{"compound": "SnSiGe2", "space_group": "Pmm2", "method": "HISS", "unit cell volume [Å³]": 97.90, "number of formula units Z": 1}
{"compound": "VO2 (vanadium dioxide)", "space_group": "No. 42", "method": "LDA+U", "unit cell volume [Å³]": 123.1, "number of formula units Z": 4}
{"compound": "Ba3EuSi8", "space_group": "No. 65", "method": "DFT (PBEsol)", "unit cell volume [Å³]": 561.0, "number of formula units Z": 2}
{"compound": "CsCuF2", "space_group": "No. 166", "method": "revPBE", "unit cell volume (hexagonal axes) [Å³]": 224.1, "number of formula units Z": 3}
{"compound": "AlPO4 (aluminum phosphate)", "space_group": "No. 63", "method": "SevenNet-l3i5 (machine-learned potential)", "unit cell volume (Z = 4) [Å³]": 240.3}
{"compound": "W2VN3", "space_group": "No. 187", "method": "r2SCAN meta-GGA", "unit cell volume [Å³]": 58.01, "number of formula units Z": 1}
{"compound": "Y3InAlN5", "space_group": "R3m", "method": "DFT (PBEsol)", "unit cell volume (hexagonal axes, Z = 3) [Å³]": 382.3}
{"compound": "ZnTiH6", "space_group": "No. 225", "method": "PBEsol+U", "unit cell volume [Å³]": 347.3, "number of formula units Z": 4, "volume per atom [Å³]": 10.85}
{"compound": "Mn(SeO3)(SeO4)", "space_group": "P-3", "method": "r2SCAN+U+rVV10", "unit cell volume (Z = 2) [Å³]": 255.6, "volume per atom [Å³]": 12.78}
{"compound": "Na2NiZnO4", "space_group": "No. 10", "method": "DFT (PBEsol)", "unit cell volume [Å³]": 80.75, "number of formula units Z": 1, "volume per atom [Å³]": 10.09}
{"compound": "rock-salt potassium bromide", "space_group": "No. 225", "method": "r2SCAN meta-GGA", "unit cell volume (8 atoms) [Å³]": 288.6}
{"compound": "NaLiNb2O6", "space_group": "No. 15", "method": "DFT (PBEsol)", "unit cell volume (40 atoms) [Å³]": 523.7}
{"compound": "InTiNbO6", "space_group": "P42", "method": "r2SCAN meta-GGA", "unit cell volume (36 atoms) [Å³]": 421.9, "volume per atom [Å³]": 11.72}
{"compound": "NiCoAl2S4", "space_group": "I-4", "method": "r2SCAN meta-GGA", "unit cell volume [Å³]": 284.8, "number of atoms in the cell": 16}
{"compound": "Tb3Se4", "space_group": "No. 220", "method": "r2SCAN meta-GGA", "unit cell volume (28 atoms) [Å³]": 658.6}
{"compound": "Cu2HgIn2S5", "space_group": "No. 8", "method": "PBEsol+D3", "unit cell volume [Å³]": 425.1, "number of atoms in the cell": 20, "volume per atom [Å³]": 21.25}
{"compound": "TcP", "space_group": "No. 62", "method": "r2SCAN meta-GGA", "unit cell volume [Å³]": 108.2, "number of formula units Z": 4}
{"compound": "TbFeSi", "space_group": "No. 129", "method": "r2SCAN meta-GGA", "unit cell volume [Å³]": 109.4, "number of atoms in the cell": 6, "volume per atom [Å³]": 18.24}
{"compound": "Li2CaY4Cu3", "space_group": "No. 123", "method": "r2SCAN meta-GGA", "unit cell volume (Z = 1) [Å³]": 237.4}
{"compound": "EuAgAl3", "space_group": "I4mm", "method": "DFT (PBEsol)", "unit cell volume (Z = 2) [Å³]": 203.1}
{"compound": "Ag3SbTe3", "space_group": "No. 148", "method": "r2SCAN+rVV10", "unit cell volume (hexagonal axes) [Å³]": 1140, "number of formula units Z": 6}
{"compound": "LiVTe2", "space_group": "No. 194", "method": "r2SCAN meta-GGA", "unit cell volume [Å³]": 174.2, "number of atoms in the cell": 8}
{"compound": "Ba2CdBi2", "space_group": "No. 36", "method": "WC", "unit cell volume [Å³]": 758.0, "number of formula units Z": 4, "volume per atom [Å³]": 37.90}
{"compound": "Sc2Ni2Sn", "space_group": "No. 71", "method": "PET-OMat-S (machine-learned potential)", "unit cell volume [Å³]": 173.9, "number of formula units Z": 2}
{"compound": "Zr4MoAl3", "space_group": "No. 139", "method": "DFT (PBEsol)", "remark": "doubtful: it relaxed to a cell whose proportions differ from the given one's by over 8%", "unit cell volume [Å³]": 298.0, "number of formula units Z": 2, "volume per atom [Å³]": 18.63}
{"compound": "AuReO4", "space_group": "No. 63", "method": "DFT (PBE)", "unit cell volume (24 atoms) [Å³]": 555.4}
{"compound": "ThCr2Si2-type SrCo2Si2", "space_group": "I4/mmm", "method": "r2SCAN meta-GGA", "unit cell volume (10 atoms) [Å³]": 165.4, "volume per atom [Å³]": 16.54}
{"compound": "AuGa2", "space_group": "Fm-3m", "method": "r2SCAN meta-GGA", "unit cell volume (Z = 4) [Å³]": 227.1}
{"compound": "Pt3Au", "space_group": "No. 65", "method": "PET-OMAD-S (machine-learned potential)", "unit cell volume [Å³]": 123.6, "number of atoms in the cell": 8, "volume per atom [Å³]": 15.45}
{"compound": "Ge3P5", "space_group": "C2/m", "method": "HSE06 hybrid DFT", "unit cell volume [Å³]": 857.3, "number of atoms in the cell": 32, "volume per atom [Å³]": 26.79}
{"compound": "CdAs2", "space_group": "Aea2", "method": "r2SCAN+rVV10", "unit cell volume (48 atoms) [Å³]": 1297}
{"compound": "Zr2NbPd", "space_group": "No. 123", "method": "r2SCAN-L", "unit cell volume (4 atoms) [Å³]": 78.04, "volume per atom [Å³]": 19.51}